| Formula | Space group | System | Theory | Remark | Result | experiment |
|---|---|---|---|---|---|---|
| 3R-MoTe2 | R3m | sheet, 2 layers | r²SCAN+rVV10 | - | cleavage energy E_cl 0.36 J m-2 | - |
| lanthanum chromate(V) | P6₂22 | gap: HSE06, wavelength: 589, thickness: 500 | r²SCAN+U with independent particles and HSE06's gap, where absorption reaches 1 per μm | by direct transitions alone, 0.33 eV above the indirect gap | optical absorption edge taken at α = 1 μm⁻¹ 2.36 eV | - |
| VB | - | (001) film, about 9 Å thick, with W for the outermost V | r²SCAN | - | WF 4.29 eV | - |
| Ag₂SiP₂ | I4̄2d | - | r²SCAN | - | crystal density 5.53 g/cc; formation energy ΔE_cp relative to the most competing phases -15 meV per atom; cohesive energy 3.55 eV/atom | - |
| NaHg₂ScO₄ | C2/m | - | r²SCAN | - | Fröhlich polaron mass for electrons 0.638 m_e; Fröhlich coupling constant for electrons 1.43; large electron polaron binding energy 85.7 meV; hole Fröhlich coupling constant α 2.47; large-polaron binding energy E_p (holes) 151.9 meV | - |
| NiSi₂-contacted silicon with the Pt-first A-type interface at a doping level of 3×10²⁰/cm³ | - | - | PBE | - | W_sep 1.86 J m-2; Fermi-level penetration into the slab's own bands 0.00 eV; log₁₀ ρ_c (p-type) -8.99 Ω cm² | - |
| CsCrF₃ | P4/mbm | - | r²SCAN+U | - | net magnetic moment μ 0.00 μB per atom | - |
| Ba2HfZrO6 | P4/mmm | - | PBE | - | computed VBM–CBM gap 3.37 eV | - |
| antimony oxychloride | P4/nmm | - | r²SCAN | - | crystal density 5.22 g/cc; formation energy ΔE_cp relative to the most competing phases 65 meV per atom; cohesive energy 3.45 eV/atom | SbOCl (P21/c): density 4.31 g/cm³ (directly measured density) |
| Ni3Al2Si4 | P-3m1 | - | r²SCAN | - | flat-surface solar absorptance 43 %; −Re(ε)/Im(ε) at a wavelength of 633 nm 0.00; R(633 nm) 27 %; T_vis (daylight, 10 nm thick film) 44 %; reflectance contrast between polarisations at 633 nm 2 points; second-highest principal plasma energy divided by the highest 1 | - |
| Tb₃AuSnS₇ | P6₃ | - | r²SCAN | - | crystal density 6.44 g/cc; formation energy ΔE_cp relative to the most competing phases 37 meV per atom | - |
| K₂NiP₂ | Cmcm | - | an independent-particle absorption spectrum (r²SCAN+rVV10, shifted to HSE06's gap) | - | optical birefringence at 589 nm 1.407; index of refraction n for 589 nm light 3.42; computed offset of the absorption edge above E_g 0.28 eV | - |
| antifluorite rubidium sulfide | Fm3̄m | +1.5% uniaxial strain along [001] | rSCAN | doubtful | hole effective mass m_h* harmonically averaged over directions 2.738 m_e | - |
| ordered Cs₀.₅Na₀.₅MnAs | P4mm | - | r²SCAN | - | crystal density 4.28 g/cc; formation energy ΔE_cp relative to the most competing phases 23 meV per atom; cohesive energy 2.97 eV/atom | - |
| Ta₃HfC₄ | P4/mmm | - | PBEsol | - | lowest optical phonon frequency at Γ (imaginary shown as negative) 114.8 cm⁻¹; ρ_ab (phonon-limited, 300 K) 20.98 μΩ cm; c-axis electron-phonon resistivity at 300 K 17.08 μΩ cm; dimensionless electron–phonon coupling λ_el-ph 0.726; mean free path of electrons at 300 K 4.822 nm | - |
| Cs₆AuCuO₂ | P6̄m2 | - | HSEsol | - | computed smallest valence-to-conduction band gap at the same k-point 2.434 eV | - |
| Ni2MnSe4 | C2/m | - | r²SCAN+rVV10 | - | computed VBM–CBM gap 0.00 eV | - |
| K₂CaF₄ | I4/mmm | - | LDA | doubtful | hole effective mass m_h* harmonically averaged over directions 3.402 m_e | - |
| Li4ScF7 | F-43m | - | r²SCAN | - | computed VBM–CBM gap 7.76 eV | - |
| GdY2H5 | I-4m2 | - | r²SCAN | - | maximum local magnetic moment 6.92 Bohr magnetons; magnetisation μ_0M 0.00 T; absolute DOS spin polarization at E_F 0.0 %; lowest energy among non-FM spin configurations, referenced to FM -70 meV per magnetic atom | - |
| Li₂CuF₄ | Cmce | - | r²SCAN | - | crystal density 3.41 g/cc; cohesive energy 4.06 eV/atom | - |
| platinum ditelluride | P3̄m1 | - | r²SCAN+rVV10 | - | exfoliation energy per unit area 26.3 meV Å⁻² | - |
| YScO3 | R3c | - | r²SCAN | - | crystal density 4.71 g/cc; formation energy ΔE_cp relative to the most competing phases 36 meV per atom; cohesive energy 7.17 eV/atom | YScO3 (perovskite, Pnma): density 4.931 g/cm³ (from unit-cell volume) |
| MoNiAs₂ | P6₃/mmc | no spin | r²SCAN | - | volume 15.2 Å3/atom | - |